| crystal | space group | theory | bulk modulus [GPa] |
|---|---|---|---|
| Zr2S3 | P21/m | r2SCAN | 64 |
| In2Au3AgBa3 | Cm | PET-MAD-S 1.6 (machine-learned potential) | 42 |
| Y2MgZr3N6 | C2/m | r2SCAN | 208 |
| Zn5Se3STe | Cm | PBEsol | 64 |
| Co3Mn | Fm-3m | r2SCAN | 186 |
| BiCd2O6As | Cmc21 | r2SCAN | 69 |
| IrB2 | Pmmn | r2SCAN | 291 |
| PtGe2 | Fm-3m | HSE06 | 132 |
| AlPt3Ti2 | Cmmm | r2SCAN | 197 |
| Pd5Fe | Cmmm | PET-OMat-S (machine-learned potential) | 141 |
| tetragonal Rh2MnSb | - | PBEsol | 199 |
| Al2Co3Ti | Cmmm | r2SCAN | 173 |
| Ca3N | P63/mcm | r2SCAN+rVV10 | 28 |
| AlAuTe | C2/m | r2SCAN+rVV10 | 32 |
| CaSc2Zn3 | P4/mmm | r2SCAN | 63 |
| GaY3N2 | P63/mmc | r2SCAN | 113 |
| PdCaSr | P21/c | r2SCAN | 28 |
| Ba5GeSi2 | I4/mcm | r2SCAN | 26 |
| Ga2Cu2Ca | P4/nmm | r2SCAN | 79 |
| Bi2Mn3Sr2O2 | I4/mmm | r2SCAN | 56 |
| Al2MoV5 | P-4m2 | r2SCAN | 178 |
| CrNb4N5 | I4/m | PBEsol | 318 |
| PbFeO4B | Pnma | r2SCAN, Reuss's bound, as under hydrostatic pressure | 55 |
| In2ZnLa3 | P4/mmm | r2SCAN | 49 |
| Ti2Si | I4/mcm | r2SCAN | 149 |
| SnTi2O6 | P42/mnm | r2SCAN+U+rVV10 | 231 |
| Cu4Ir2La3 | C2/m | r2SCAN | 89 |
| MgNb2Si2 | P4/mbm | PET-OMat-S (machine-learned potential) | 144 |
| Au4TiY | P4/mmm | r2SCAN | 131 |
| Ga5N4P | Imm2 | GFN1-xTB (tight binding) | 85 |
| In2Ni2Ca | P-1 | PBEsol | 73 |
| Ta3Nb4 | I4/mmm | PET-OMat-S (machine-learned potential) | 176 |